First-principles data

## C6H8Cl6Cu2N4 [P-1, triclinic], -0.8% biaxial strain in the (001) plane
PBEsol+DMFT results
remark: not the ground state
electronic specific heat coefficient C_el/T: 35.15 mJ/(mol K²)

## MgZrPd2 [Fm-3m]
PBEsol+DMFT results
electronic specific heat coefficient C_el/T: 5.740 mJ/(mol K²)

## Cu2P (copper phosphide) [Fm-3m, cubic]
PET-OMAD-S (machine-learned potential) results
wavenumber of the lowest-lying optical phonon at the Brillouin zone centre (negative if imaginary): 150.5 cm-1
mean linear expansion coefficient α at 300 K: 14.94 10⁻⁶/K
Grüneisen γ(300 K): 1.964
heat capacity at constant pressure (300 K): 70.92 J/(mol K)
298.15 K entropy: 95.10 J/(mol K)

## Hf-Mn-Fe compound Hf2Mn3Fe [P6_3/mmc, hexagonal]
PBEsol+DMFT results
electronic specific heat coefficient C_el/T: 88.26 mJ/(mol K²)